| Compound | Space group | Case | Method | Remark | Result |
|---|---|---|---|---|---|
| Ti5Ta4Nb | C2/m | - | r2SCAN | - | energy above hull (E_hull) 74 meV/atom; crystal binding energy relative to isolated atoms 6.10 eV atom⁻¹; D(EF) 1.42 per eV per atom; unrenormalized Sommerfeld coefficient γ0 33.4 mJ/(mol K²); ρ 9.91 g/cc; formation enthalpy with spin-orbit coupling 0.066 eV atom⁻¹ |
| monoclinic Sc2Ti4Ga3N3 | C2/c | - | r2SCAN | - | energy above hull (E_hull) 0.0 meV/atom; crystal binding energy relative to isolated atoms 5.50 eV atom⁻¹; D(EF) 0.37 per eV per atom; unrenormalized Sommerfeld coefficient γ0 10.4 mJ/(mol K²); ρ 5.39 g/cc |
| monoclinic Sr3TiV2O9 | C2 | - | r2SCAN+U | - | constant-volume heat capacity at 50 K 46 J/(mol K); constant-volume heat capacity at 100 K 130 J/(mol K); constant-volume heat capacity at 200 K 242 J/(mol K); constant-volume heat capacity at 298 K 297 J/(mol K); constant-volume heat capacity at 600 K 351 J/(mol K); constant-volume heat capacity at 1000 K 364 J/(mol K) |
| tetragonal Y2Ni3GaSi4 | P-4m2 | - | r2SCAN | - | energy above hull (E_hull) 8 meV/atom; crystal binding energy relative to isolated atoms 5.16 eV atom⁻¹; D(EF) 0.30 per eV per atom; unrenormalized Sommerfeld coefficient γ0 7.2 mJ/(mol K²); ρ 5.86 g/cc |
| LiSc3I8 | R-3m | - | r2SCAN+rVV10 | - | energy above hull (E_hull) 1 meV/atom; crystal binding energy relative to isolated atoms 3.53 eV atom⁻¹; D(EF) 0.26 per eV per atom; unrenormalized Sommerfeld coefficient γ0 7.3 mJ/(mol K²); ρ 4.70 g/cc; formation enthalpy with spin-orbit coupling -1.356 eV atom⁻¹ |
| triclinic Ni3Pd2Pt | P-1 | - | r2SCAN | - | energy above hull (E_hull) 47 meV/atom; crystal binding energy relative to isolated atoms 4.66 eV atom⁻¹; D(EF) 0.93 per eV per atom; unrenormalized Sommerfeld coefficient γ0 13.08 mJ/(mol K²); ρ 12.39 g/cc; formation enthalpy with spin-orbit coupling -0.015 eV atom⁻¹ |
| tetragonal RuFe2ZnC | P4/mmm | pressure: 15 GPa | PBEsol+DMFT | - | γ 62.75 mJ/(mol K²) |
| tetragonal MgHf2Co3 | P4/mmm | - | r2SCAN | - | energy above hull (E_hull) 52 meV/atom; crystal binding energy relative to isolated atoms 5.00 eV atom⁻¹; D(EF) 0.50 per eV per atom; unrenormalized Sommerfeld coefficient γ0 7.02 mJ/(mol K²); ρ 10.03 g/cc; formation enthalpy with spin-orbit coupling -0.242 eV atom⁻¹ |
| orthorhombic W2Mo | Cmcm | - | PBEsol+DMFT | - | γ 3.636 mJ/(mol K²) |
| monoclinic Dy2Sb5 | P21/m | - | r2SCAN+rVV10 | 4f levels left out | energy above hull (E_hull) 13 meV/atom; D(EF) 0.22 per eV per atom; unrenormalized Sommerfeld coefficient γ0 3.57 mJ/(mol K²); ρ 7.90 g/cc; formation enthalpy with spin-orbit coupling -0.782 eV atom⁻¹ |
| Y2Nb2Ge2C | I4/mmm | - | r2SCAN | - | energy above hull (E_hull) 109 meV/atom; crystal binding energy relative to isolated atoms 5.95 eV atom⁻¹; D(EF) 0.52 per eV per atom; unrenormalized Sommerfeld coefficient γ0 8.54 mJ/(mol K²); ρ 6.35 g/cc |
| tetragonal VMo2Rh9 | P4/mmm | - | r2SCAN | - | energy above hull (E_hull) 41 meV/atom; crystal binding energy relative to isolated atoms 5.68 eV atom⁻¹; D(EF) 0.68 per eV per atom; unrenormalized Sommerfeld coefficient γ0 19.3 mJ/(mol K²); ρ 11.68 g/cc |
| orthorhombic Ti3MoCo2Si2Ge | Amm2 | - | PBEsol+DMFT | - | γ 20.718 mJ/(mol K²) |
| monoclinic Cs2HgSiTe4 | C2 | - | r2SCAN+rVV10, harmonic | - | ω_upper/ω_lower of the lowest phonon gap (r2SCAN, 1 if none) 2.2; r2SCAN ZPE 19.0 meV/atom; vibrational contribution to the entropy at 298 K using the r²SCAN functional 420.0 J/(mol K) |
| hexagonal NdCrGe3 | P63/mmc | - | r2SCAN | - | energy above hull (E_hull) 50 meV/atom; D(EF) 0.24 per eV per atom; unrenormalized Sommerfeld coefficient γ0 2.75 mJ/(mol K²); ρ 7.14 g/cc; total magnetic moment without the 4f contribution 0.00 μB per formula unit |
| triclinic La2FeGeO6 | P-1 | - | r2SCAN+U | - | constant-volume heat capacity at 50 K 37 J/(mol K); constant-volume heat capacity at 100 K 92 J/(mol K); constant-volume heat capacity at 200 K 165 J/(mol K); constant-volume heat capacity at 298 K 201 J/(mol K); constant-volume heat capacity at 600 K 235 J/(mol K); constant-volume heat capacity at 1000 K 244 J/(mol K) |
| rhombohedral ZrNbC2 | R-3m | - | r2SCAN | - | energy above hull (E_hull) 0.0 meV/atom; crystal binding energy relative to isolated atoms 7.68 eV atom⁻¹; D(EF) 0.31 per eV per atom; unrenormalized Sommerfeld coefficient γ0 2.92 mJ/(mol K²); ρ 7.16 g/cc |
| CoMn3 | P4/nmm | - | PBEsol+DMFT | - | γ 22.024 mJ/(mol K²) |
| tetragonal VRuCoAl | P4mm | - | PBEsol+DMFT | - | γ 17.080 mJ/(mol K²) |
| monoclinic CaScAg6 | C2/m | - | r2SCAN | - | energy above hull (E_hull) 67 meV/atom; crystal binding energy relative to isolated atoms 3.08 eV atom⁻¹; D(EF) 0.47 per eV per atom; unrenormalized Sommerfeld coefficient γ0 8.80 mJ/(mol K²); ρ 7.94 g/cc |
| PdAl2 | - | - | r2SCAN | - | reaction volume change ΔV/V0 (elements → compound) 9.94 %; ΔfH -184.5 kJ/mol; E_hull (compound itself excluded from the hull) 11.4 kJ/mol; modulus of elasticity 106 GPa; K 120 GPa; shear modulus (μ) 39 GPa |
| NbCuTe2 | P21/m | (001) surface, 6.9 Å film | PBEsol+DMFT | - | γ 3.116 mJ/(mol K²) |
| rhombohedral Cr3N2 | R-3m | ε_[1-100] = -1.6%, uniaxial | PBEsol+DMFT | - | γ 12.715 mJ/(mol K²) |
| hexagonal SmNiP | P63/mmc | - | r2SCAN | - | energy above hull (E_hull) 7 meV/atom; D(EF) 0.56 per eV per atom; unrenormalized Sommerfeld coefficient γ0 3.96 mJ/(mol K²); ρ 7.52 g/cc |